Co10NiPtAl4 [No. 44] by PBEsol+DMFT -> electronic heat capacity coefficient γ 118.54 mJ/(mol K²)
PtNi [Pmmn], +2% uniaxial strain along [001] by PBEsol+DMFT -> electronic heat capacity coefficient γ 17.236 mJ/(mol K²) [lab value: unstrained Pt0.5Ni0.5 (alloy, disordered fcc, Fm-3m): Sommerfeld coefficient = 12.81 mJ/(mol K²) (polycrystal, disordered, low-temperature specific heat)]
Ti2WSi6 [C222] by PBEsol+DMFT -> electronic heat capacity coefficient γ 6.156 mJ/(mol K²)
CaPd2PAs [No. 107] by PBEsol+DMFT -> electronic heat capacity coefficient γ 4.220 mJ/(mol K²)
Fe2PtB2 [P4/mbm] by PBEsol+DMFT -> electronic heat capacity coefficient γ 43.890 mJ/(mol K²)
Nb4Mn4Ru4Al3Ga [No. 215] by PBEsol+DMFT -> electronic heat capacity coefficient γ 102.90 mJ/(mol K²)
Y5Ti3N8 [R-3m], +1.6% uniaxial strain along [1-100], other dimensions held by PBEsol+DMFT -> electronic heat capacity coefficient γ 14.00 mJ/(mol K²)
LaFe2Ge [R-3m] by PBEsol+DMFT -> electronic heat capacity coefficient γ 112.80 mJ/(mol K²)
Co9ZnGa2 [P4/mmm] by PBEsol+DMFT -> electronic heat capacity coefficient γ 171.4 mJ/(mol K²)
Pt2Co3Ni2Al7 [No. 10], +4.5% shear deformation between [010] and [100] by PBEsol+DMFT -> electronic heat capacity coefficient γ 31.39 mJ/(mol K²)
Ti2Cu5Pd [No. 139] by PBEsol+DMFT -> electronic heat capacity coefficient γ 42.608 mJ/(mol K²)
PdAu2In [No. 123] by PBEsol+DMFT -> electronic heat capacity coefficient γ 3.884 mJ/(mol K²)
Fe2CoAlC [P4/mmm] by PBEsol+DMFT -> electronic heat capacity coefficient γ 29.540 mJ/(mol K²)
Sc2PtPdGa4 [No. 38], (010) surface plane, d_slab = 8.4 Å by PBEsol+DMFT -> electronic heat capacity coefficient γ 8.720 mJ/(mol K²)
SrNiAgSi2 [No. 22] by PBEsol+DMFT -> electronic heat capacity coefficient γ 7.645 mJ/(mol K²)
VMoP2 [No. 164], (10-10) surface plane, d_slab = 5.4 Å by PBEsol+DMFT -> electronic heat capacity coefficient γ 7.744 mJ/(mol K²)
CaYCo2Si [Imm2] by PBEsol+DMFT -> electronic heat capacity coefficient γ 7.235 mJ/(mol K²)
MnCoNi2Al4 [P4/mmm] by PBEsol+DMFT -> electronic heat capacity coefficient γ 17.576 mJ/(mol K²)
PtCo4Ni3 [No. 25], biaxial ε_∥ = -1%, (010) plane by PBEsol+DMFT -> electronic heat capacity coefficient γ 141.20 mJ/(mol K²)
La2Co2NiPt [Pmma], 1 + 1 superlattice by PBEsol+DMFT -> electronic heat capacity coefficient γ 28.170 mJ/(mol K²)
Co5PtCu [No. 107], +1.5% shear deformation between [110] and [001] by PBEsol+DMFT -> electronic heat capacity coefficient γ 122.57 mJ/(mol K²)
ScFeSi [P4/nmm], (100) surface, 9.7 Å film by PBEsol+DMFT -> electronic heat capacity coefficient γ 14.967 mJ/(mol K²)
Co4PtNi4 [No. 139] by PBEsol+DMFT -> electronic heat capacity coefficient γ 192.78 mJ/(mol K²)
NbNiGe [No. 62], (100) surface plane, d_slab = 6.2 Å by PBEsol+DMFT -> electronic heat capacity coefficient γ 14.589 mJ/(mol K²)
WV2S2Se4 [No. 156], +4.5% shear deformation between [11-20] and [1-100] by PBEsol+DMFT -> electronic heat capacity coefficient γ 27.657 mJ/(mol K²)
HfCrN [No. 129] by PBEsol+DMFT -> electronic heat capacity coefficient γ 5.127 mJ/(mol K²)
Zr3PtNiZnAl3 [No. 174] by PBEsol+DMFT -> electronic heat capacity coefficient γ 10.773 mJ/(mol K²)
NiAgIn2 [No. 164] by PBEsol+DMFT -> electronic heat capacity coefficient γ 4.372 mJ/(mol K²)
ZnNi3S4 [No. 215] by PBEsol+DMFT -> electronic heat capacity coefficient γ 22.480 mJ/(mol K²)
Sc2TaCo [No. 44] by PBEsol+DMFT -> electronic heat capacity coefficient γ 10.072 mJ/(mol K²)
Hf2Mn3Fe [R-3m], +2% uniaxial strain along [0001], other dimensions held by PBEsol+DMFT -> electronic heat capacity coefficient γ 49.932 mJ/(mol K²)
Zr2Co2Ag [No. 71], biaxial ε_∥ = +0.75%, (001) plane by PBEsol+DMFT -> electronic heat capacity coefficient γ 13.885 mJ/(mol K²)